Computed values

Task: estimate the r²SCAN+U result for monoclinic Na$_2$Cu$_2$(P$_2$O$_7$)F$_2$ (C2/c, No. 15).
Answer: mean Bader charge (Na) 0.91 e, mean Bader charge (Cu) 1.34 e, mean Bader charge (P) 3.87 e, mean Bader charge (O) -1.52 e and mean Bader charge (F) -0.79 e

Q: What does r²SCAN+rVV10 give for monoclinic BaSn$_5$Te$_6$ (C2/m, No. 12)?
A: The mean Bader charge (Ba) is 1.36 e, the mean Bader charge (Sn) is 0.70 e and the mean Bader charge (Te) is -0.81 e.